Computed values

Calculations on tetragonal InBa₃Se₄Cl [I4/mcm] with r2SCAN+rVV10 yield a shear modulus of 22.4 GPa, a Young's modulus of 56.2 GPa, a Poisson ratio of 0.26, a density of 5.30 g/cm³, a hydrostatic bulk modulus of 38.4 GPa and a universal anisotropy index of 0.18.
With r2SCAN meta-GGA, we obtain for monoclinic Al₂ZnSc₂ [C2/m] a resistivity times mean free path along worst axis of 29.5 ×10⁻¹⁶ Ω m².